Calculated properties

Crystal; Symmetry; Method; Result
monoclinic Hg4Zn4SeS3Te4; Pm; PBE; "cell volume 456.8 Å³; number of atoms in the cell 16; volume per atom 28.55 Å³"
cubic ZrIrZnIn; F-43m; optB88-vdW; volume of the unit cell (16 atoms) 285.8 Å³
cubic Zr6PtIn; Pm-3; r2SCAN+SOC; "unit cell volume 169.3 Å³; number of formula units Z 1"
zinc-blende AlP; F-43m; PBE; "unit cell volume 166.9 Å³; number of atoms in the cell 8"
tetragonal ZrCuGeAs; P4/nmm; r²SCAN; volume of the unit cell (8 atoms) 133.2 Å³
In8N7As; Fmm2; PBEsol; "volume of the conventional unit cell 1070 Å³; number of atoms in the cell 64"
rhombohedral HgIn4P4Se; R3m; PBEsol; "unit-cell volume (hexagonal axes) 779.3 Å³; number of atoms in the cell 30; volume per atom 25.98 Å³"
hexagonal Re4TcC3; P63/mmc; r²SCAN; "unit cell volume (Z = 2) 177.6 Å³; volume per atom 11.10 Å³"
B2 NbRu; Pm-3m; SCAN; "cell volume V (2 atoms) 31.43 Å³; volume per atom 15.71 Å³"
Ge2Si3C3; P3m1; AM05; conventional cell volume (8 atoms) 102.2 Å³
hexagonal Mg3Al; P63/mmc; PBEsol; "volume of the conventional unit cell 164.4 Å³; number of atoms in the cell 8"
kesterite Ag2ZnSiSe4; -; r²SCAN; "conventional cell volume 385.9 Å³; number of atoms in the cell 16"